DFT results

crystal & space group & system & method & remark & result \\
\hline
HfPtAg & #129 & - & r2SCAN & - & G-modulus 64.0 GPa; Young modulus 169 GPa; Poisson coefficient 0.32; mass per unit volume 14.9 g/cm³; bulk modulus (K) 153 GPa; universal anisotropy 1.2 \\
CrB-type ScSi & - & -1% [010] uniaxial strain & CHGNet 0.3.0 (machine-learned potential) & - & lowest zone-center optical phonon frequency (negative if imaginary) 66.82 cm^-1 \\
Sr$_{2}$LaRhO$_{6}$ & #14 & - & r2SCAN & - & ⟨V$_{Bader}$⟩(Sr) 16.9 Å³; ⟨V$_{Bader}$⟩(La) 17.8 Å³; ⟨V$_{Bader}$⟩(Rh) 10.2 Å³; ⟨V$_{Bader}$⟩(O) 14.1 Å³ \\
Zr$_{3}$MoSi$_{2}$ & #26 & point defect Mn$_\text{Mo}$, site fraction 1/4 & HSE06 & doubtful: it includes the strain energy of another functional's geometry & energy of substitution 0.89 eV \\